rock-salt chromium nitride (Fm-3m, No. 225) by revPBE (remark: not the ground state) => magnetic moment per formula unit 2.20 μB
bismuth selenide (R-3m, No. 166) by HSE06+D3 => total spin moment 0.00 μB per formula unit
CrNiSi2 (P2_1, No. 4) by GGA-PBE => magnetic moment 0.00 μB/formula unit
Co3Mn2Al2Ni (P-4m2, No. 115) by WC (remark: another spin order may be lower) => magnetic moment 8.88 μB/formula unit
SrPt5Te (P4/mmm, No. 123) by r²SCAN => total magnetization per formula unit 0.00 Bohr magnetons
SnGe2Si (I-42d, No. 122) by r²SCAN => magnetic moment 0.00 μB/formula unit
ScFe (Pm-3m) by LDA => net magnetic moment 0.53 μB per formula unit
thulium antimonide (F-43m, No. 216) by r2SCAN+rVV10 (remark: another spin order may be lower) => total magnetic moment per formula unit 2.00 μB
La2Br2Cl (C2/m, No. 12) by r2SCAN+rVV10 => magnetic moment per formula unit 0.00 μB
CaPdCoP2 (I-4m2, No. 119) by r²SCAN => net moment 0.00 μB/formula unit
Mn2IrIn (F-43m, No. 216) by GGA-PBEsol (remark: not the ground state) => magnetic moment 7.30 μB per formula unit
Sc8As4S3 (C2/m, No. 12) by r²SCAN => magnetic moment 0.00 μB per formula unit